Calculated properties

r2SCAN predicts that Dy$_3$BeCrS$_7$ (dysprosium beryllium chromium sulfide) (P6$_3$) (absolute temperature 600 K) has a lattice thermal conductivity (κ$_l$) along [100] of 0.86 W/m·K, a lattice thermal conductivity along [010] of 0.86 W/m·K and a lattice thermal conductivity along the c axis of 1.7 W/m·K.
r2SCAN+U predicts that VO(SeO3) (P21/c) (at 600 K) has a phonon thermal conductivity (κ$_{ph}$) of 2.1 W/m·K, a lattice contribution to thermal conductivity in the isotopically pure limit of 2.1 W/m·K, a phonon thermal conductivity for a grain size of 100 nm of 1.9 W/m·K, a thermal diffusivity due to phonons of 0.72 mm²/s, an isochoric heat capacity per unit volume of 2.92 MJ/(m³ K) and a heat-capacity-weighted phonon–phonon linewidth in per cent of frequency of 5.1.
r2SCAN gives MnInCrS4 (Imma) (at 300 K) a lattice thermal conductivity (κ$_l$) along [100] of 9.8 W/m·K, a lattice thermal conductivity along [010] of 8.2 W/m·K and a lattice thermal conductivity along the c axis of 8.3 W/m·K.
r2SCAN predicts that AgCuVO4 (I-4) (at 300 K) has a lattice thermal conductivity (κ$_l$) along [100] of 2.4 W/m·K, a lattice thermal conductivity along [010] of 2.4 W/m·K and a lattice thermal conductivity along the c axis of 0.85 W/m·K.
r2SCAN+rVV10 predicts that NbS2Br2 (P-1) (at 600 K) has a phonon thermal conductivity (κ$_{ph}$) of 2.4 W/m·K, a lattice contribution to thermal conductivity in the isotopically pure limit of 2.4 W/m·K, a phonon thermal conductivity for a grain size of 100 nm of 1.9 W/m·K, a thermal diffusivity due to phonons of 1.5 mm²/s, an isochoric heat capacity per unit volume of 1.64 MJ/(m³ K) and a heat-capacity-weighted phonon–phonon linewidth in per cent of frequency of 3.2.
r2SCAN+rVV10 gives ZrGeSe3S (No. 36) (600 K) a lattice thermal conductivity (κ$_l$) along [100] of 7.8 W/m·K, a lattice thermal conductivity along [010] of 0.69 W/m·K and a lattice thermal conductivity along the c axis of 2.0 W/m·K.
r2SCAN gives Ba2RhNbO6 (P63/mmc) (at 300 K) a phonon thermal conductivity (κ$_{ph}$) of 4.6 W/m·K, a lattice contribution to thermal conductivity in the isotopically pure limit of 4.7 W/m·K, a phonon thermal conductivity for a grain size of 100 nm of 3.2 W/m·K, a thermal diffusivity due to phonons of 1.9 mm²/s, an isochoric heat capacity per unit volume of 2.42 MJ/(m³ K) and a heat-capacity-weighted phonon–phonon linewidth in per cent of frequency of 1.5.
r2SCAN+rVV10 predicts that Ba$_3$LaS$_4$ (barium lanthanum sulfide) (P2/c) (absolute temperature 300 K) (remark: metallic, and in good metals electrons carry most of the heat; the lattice part leaves out scattering by electrons, so may be too high) has a phonon thermal conductivity (κ$_{ph}$) of 8.0 W/m·K, a lattice contribution to thermal conductivity in the isotopically pure limit of 8.1 W/m·K, a phonon thermal conductivity for a grain size of 100 nm of 4.1 W/m·K, a thermal diffusivity due to phonons of 6.1 mm²/s, an isochoric heat capacity per unit volume of 1.31 MJ/(m³ K) and a heat-capacity-weighted phonon–phonon linewidth in per cent of frequency of 1.2.
r2SCAN+rVV10 predicts that CaYAgSe$_3$ (calcium yttrium silver selenide) (P2$_1$/m) (absolute temperature 300 K) has a lattice thermal conductivity (κ$_l$) along [100] of 1.3 W/m·K, a lattice thermal conductivity along [010] of 1.8 W/m·K and a lattice thermal conductivity along the c axis of 1.1 W/m·K.
r2SCAN predicts that Ba$_2$SrO$_3$ (barium strontium oxide) (Fddd) (absolute temperature 300 K) has a lattice thermal conductivity (κ$_l$) along [100] of 2.3 W/m·K, a lattice thermal conductivity along [010] of 2.4 W/m·K and a lattice thermal conductivity along the c axis of 2.2 W/m·K.
r2SCAN predicts that NaNd$_2$RuO$_6$ (sodium neodymium ruthenium oxide) (P2$_1$/c) (absolute temperature 300 K) has a phonon thermal conductivity (κ$_{ph}$) of 3.1 W/m·K, a lattice contribution to thermal conductivity in the isotopically pure limit of 3.1 W/m·K, a phonon thermal conductivity for a grain size of 100 nm of 2.2 W/m·K, a thermal diffusivity due to phonons of 1.2 mm²/s, an isochoric heat capacity per unit volume of 2.56 MJ/(m³ K) and a heat-capacity-weighted phonon–phonon linewidth in per cent of frequency of 3.0.
r2SCAN gives fergusonite lutetium tantalate (C2/c) (absolute temperature 600 K) a lattice thermal conductivity (κ$_l$) along [100] of 3.6 W/m·K, a lattice thermal conductivity along [010] of 2.4 W/m·K and a lattice thermal conductivity along the c axis of 3.5 W/m·K.
r2SCAN gives Cu$_2$GaAlS$_4$ (copper gallium aluminum sulfide) (I-42m) (absolute temperature 600 K) a phonon thermal conductivity (κ$_{ph}$) of 4.0 W/m·K, a lattice contribution to thermal conductivity in the isotopically pure limit of 4.0 W/m·K, a phonon thermal conductivity for a grain size of 100 nm of 2.2 W/m·K, a thermal diffusivity due to phonons of 1.8 mm²/s, an isochoric heat capacity per unit volume of 2.17 MJ/(m³ K) and a heat-capacity-weighted phonon–phonon linewidth in per cent of frequency of 5.7.
r2SCAN gives NaGeNbO5 (P21/c) (at 300 K) a lattice thermal conductivity (κ$_l$) along [100] of 1.9 W/m·K, a lattice thermal conductivity along [010] of 2.1 W/m·K and a lattice thermal conductivity along the c axis of 2.3 W/m·K.
r2SCAN gives RbNd$_2$CuS$_4$ (rubidium neodymium copper sulfide) (Cmcm) (absolute temperature 300 K) a lattice thermal conductivity (κ$_l$) along [100] of 3.2 W/m·K, a lattice thermal conductivity along [010] of 1.8 W/m·K and a lattice thermal conductivity along the c axis of 2.0 W/m·K.
r2SCAN predicts that Ca2Mg2CuP3 (P63/mmc) (at 600 K) has a phonon thermal conductivity (κ$_{ph}$) of 2.6 W/m·K, a lattice contribution to thermal conductivity in the isotopically pure limit of 2.6 W/m·K, a phonon thermal conductivity for a grain size of 100 nm of 2.2 W/m·K, a thermal diffusivity due to phonons of 1.3 mm²/s, an isochoric heat capacity per unit volume of 2.00 MJ/(m³ K) and a heat-capacity-weighted phonon–phonon linewidth in per cent of frequency of 3.0.
r2SCAN gives YbBi2O4I (P4/mmm) (at 300 K) a lattice thermal conductivity (κ$_l$) along [100] of 8.2 W/m·K, a lattice thermal conductivity along [010] of 8.2 W/m·K and a lattice thermal conductivity along the c axis of 1.5 W/m·K.
r2SCAN+U predicts that Ba3Ta2VO9 (P-3m1) (at 300 K) has a lattice thermal conductivity (κ$_l$) along [100] of 7.6 W/m·K, a lattice thermal conductivity along [010] of 7.6 W/m·K and a lattice thermal conductivity along the c axis of 6.5 W/m·K.
r2SCAN+U predicts that nickel stannate (R-3) (absolute temperature 300 K) has a phonon thermal conductivity (κ$_{ph}$) of 14 W/m·K, a lattice contribution to thermal conductivity in the isotopically pure limit of 14 W/m·K, a phonon thermal conductivity for a grain size of 100 nm of 6.8 W/m·K, a thermal diffusivity due to phonons of 4.9 mm²/s, an isochoric heat capacity per unit volume of 2.84 MJ/(m³ K) and a heat-capacity-weighted phonon–phonon linewidth in per cent of frequency of 1.4.
r2SCAN predicts that BaMgSi (barium magnesium silicide) (Pnma) (absolute temperature 600 K) has a phonon thermal conductivity (κ$_{ph}$) of 1.2 W/m·K, a lattice contribution to thermal conductivity in the isotopically pure limit of 1.2 W/m·K, a phonon thermal conductivity for a grain size of 100 nm of 0.98 W/m·K, a thermal diffusivity due to phonons of 0.80 mm²/s, an isochoric heat capacity per unit volume of 1.46 MJ/(m³ K) and a heat-capacity-weighted phonon–phonon linewidth in per cent of frequency of 5.3.
r2SCAN+rVV10 predicts that GaSe2 (P1) (at 600 K) has a phonon thermal conductivity (κ$_{ph}$) of 1.9 W/m·K, a lattice contribution to thermal conductivity in the isotopically pure limit of 1.9 W/m·K, a phonon thermal conductivity for a grain size of 100 nm of 1.5 W/m·K, a thermal diffusivity due to phonons of 1.2 mm²/s, an isochoric heat capacity per unit volume of 1.65 MJ/(m³ K) and a heat-capacity-weighted phonon–phonon linewidth in per cent of frequency of 2.9.
r2SCAN gives Rb$_2$SnO$_2$ (rubidium tin oxide) (P2$_1$2$_1$2$_1$) (absolute temperature 300 K) a lattice thermal conductivity (κ$_l$) along [100] of 0.89 W/m·K, a lattice thermal conductivity along [010] of 0.85 W/m·K and a lattice thermal conductivity along the c axis of 0.55 W/m·K.
r2SCAN+rVV10 gives TlDySe$_2$ (thallium dysprosium selenide) (R-3m) (absolute temperature 600 K) a lattice thermal conductivity (κ$_l$) along [100] of 0.80 W/m·K, a lattice thermal conductivity along [010] of 0.80 W/m·K and a lattice thermal conductivity along the c axis of 0.61 W/m·K.
r2SCAN predicts that B$_2$SeS$_2$ (I4$_1$md) (absolute temperature 300 K) has a phonon thermal conductivity (κ$_{ph}$) of 16 W/m·K, a lattice contribution to thermal conductivity in the isotopically pure limit of 18 W/m·K, a phonon thermal conductivity for a grain size of 100 nm of 7.4 W/m·K, a thermal diffusivity due to phonons of 8.7 mm²/s, an isochoric heat capacity per unit volume of 1.88 MJ/(m³ K) and a heat-capacity-weighted phonon–phonon linewidth in per cent of frequency of 0.56.